First-principles data

Compound & Space group & System & Method & Remark & Result \\
\hline
C18H30CdN4O6S2 & P-1 & (001) surface, ending in H over 2 H, OH, H and C2H2 & r2SCAN+rVV10 & - & surface energy 0.12 J/m² \\
Ca$_3$Ce$_2$PaP$_6$ & C2/m & - & HSE06 hybrid DFT & - & calculated gap of one spin 1.15 eV \\
CaMgPd$_4$Sn$_2$ & R-3m & - & r2SCAN meta-GGA & - & bulk modulus 76 GPa \\
Y$_3$FePt$_{12}$ & P4/mmm & - & r2SCAN meta-GGA & - & states at the Fermi level per eV per atom of its element (Y 4d) 0.22; states at the Fermi level per eV per atom of its element (Fe 3d) 0.32; states at the Fermi level per eV per atom of its element (Pt 5d) 0.67 \\
Y3PtZn3Si2 & P-62m & - & HSE06 hybrid DFT & doubtful: it includes the strain energy of another functional's geometry & energy of formation -0.87 eV per atom \\
Nb$_5$Ni & Cmmm & under 5 GPa & r2SCAN meta-GGA & - & lowest optical phonon at the zone centre (negative if imaginary) 100.3 cm⁻¹ \\
KTl$_2$BiBr$_6$ & R3 & - & r2SCAN+rVV10 shifted to the HSE06 gap & - & refractive index at 589 nm (across c) 2.14; refractive index at 589 nm (along c) 2.10 \\
Bi$_2$Sn$_2$Se$_5$ & P-3m1 & - & r2SCAN+rVV10 and r2SCAN & - & electron Frohlich coupling 0.494; electron polaron binding 8.4 meV; electron polaron mass 0.20 m_e; mean longitudinal polar phonon 17 meV \\
VPd$_2$ & Immm & - & r2SCAN + spin-orbit coupling & - & orbital moments (spins along c, Pd) 0.005 μB \\
Ba$_2$Ga$_3$Sn & Pmm2 & - & r2SCAN meta-GGA & - & bulk modulus 42 GPa \\
CdPtCl6 & P-31c & - & r2SCAN+rVV10 & - & rms displacement along one axis at 298 K (Cd) 0.149 Å; rms displacement along one axis at 298 K (Pt) 0.123 Å; rms displacement along one axis at 298 K (Cl) 0.154 Å \\
Ba$_2$ScInS$_5$ & Cmc2$_1$ & - & r2SCAN and r2SCAN+rVV10 & - & highest polar longitudinal frequency 364 cm-1 \\
K2NaPaSe4 & P2/m & - & r2SCAN+rVV10 & - & mean electron mass 9.70 electron masses \\
TbCu4In(100) surface & F-43m & outermost layer a half layer of Tb, subsurface 2 Cu & r2SCAN meta-GGA & - & surface energy 1.57 J/m² \\
Mn$_4$AlW$_2$SiO$_{12}$ & P-1 & - & r2SCAN+U & - & calculated band gap 1.63 eV \\
K$_2$Sb$_2$SSe$_3$ & P1 & - & mBEEF & doubtful: it includes the strain energy of another functional's geometry & energy of formation -0.80 eV per atom \\
AgInSe2 & R-3m & +1.5% biaxial strain in the (11-20) plane & MACE-MPA-0 (machine-learned potential) & - & lowest optical phonon at the zone centre (negative if imaginary) 33.84 cm⁻¹ \\
Ti$_2$ZnGe & I4/mmm & - & MACE-MPA-0 (machine-learned potential) & - & bulk modulus 132 GPa \\
K$_2$Li$_2$PtO$_4$ & C2/m & uniaxial strain ε = +0.5% along [001] & MACE-MPA-0 (machine-learned potential) & - & volume 12.7 Å³ per atom \\
PtB$_3$ & P-6m2 & - & DFT (PBEsol) & - & resistivity times mean free path, ρλ (in the basal plane) 12.76 10⁻¹⁶ Ω m²; resistivity times mean free path, ρλ (along c) 5.706 10⁻¹⁶ Ω m² \\
MoPt$_2$ & Immm & [100] axis strained by -1.5%, remaining dimensions unchanged & r2SCAN meta-GGA & - & lowest optical phonon at the zone centre (negative if imaginary) 111.3 cm⁻¹ \\
La$_3$ZnO & Imma & - & r2SCAN+rVV10 & - & net moment 0.00 μB per atom \\
GdInSe$_2$ & R-3m & - & HSE06 hybrid DFT & - & calculated band gap 1.15 eV \\
TeP$_2$O$_6$F$_2$ & P-3 & (0001) in-plane biaxial strain of +2% & optPBE-vdW & - & volume 14.8 Å³ per atom \\